Calculated properties

Q: What does DFT-r2SCAN give for PdAuSn4 (space group P2_1/c)?
A: The unscreened plasma frequency is 4.67 eV, the rms Fermi velocity ⟨v_F²⟩^(1/2) is 7.07 ×10⁵ m/s, the bulk resistivity × electron mean free path is 17.3 ×10⁻¹⁶ Ω m², the smallest principal plasma frequency is 4.10 eV, the maximum plasma energy ħω_p is 5.55 eV and the resistivity–mean free path product along the best axis is 13.9 ×10⁻¹⁶ Ω m².

Task: estimate the DFT-r2SCAN result for Fe3Ni2 (space group Pmna).
Answer: unscreened plasma frequency 6.21 eV, rms Fermi velocity ⟨v_F²⟩^(1/2) 5.20 ×10⁵ m/s, bulk resistivity × electron mean free path 8.46 ×10⁻¹⁶ Ω m², smallest principal plasma frequency 5.70 eV, maximum plasma energy ħω_p 7.00 eV and resistivity–mean free path product along the best axis 5.79 ×10⁻¹⁶ Ω m²

Task: estimate the DFT-r2SCAN result for Pd3PtAu12 (space group P4/mmm).
Answer: unscreened plasma frequency 6.83 eV, rms Fermi velocity ⟨v_F²⟩^(1/2) 9.63 ×10⁵ m/s, bulk resistivity × electron mean free path 10.6 ×10⁻¹⁶ Ω m², smallest principal plasma frequency 6.80 eV, maximum plasma energy ħω_p 6.87 eV and resistivity–mean free path product along the best axis 10.4 ×10⁻¹⁶ Ω m²

Q: What does DFT-r2SCAN give for Pd6In2B (space group P4/mmm)?
A: The unscreened plasma frequency is 3.67 eV, the rms Fermi velocity ⟨v_F²⟩^(1/2) is 4.52 ×10⁵ m/s, the bulk resistivity × electron mean free path is 18.5 ×10⁻¹⁶ Ω m², the smallest principal plasma frequency is 3.26 eV, the maximum plasma energy ħω_p is 3.86 eV and the resistivity–mean free path product along the best axis is 17.0 ×10⁻¹⁶ Ω m².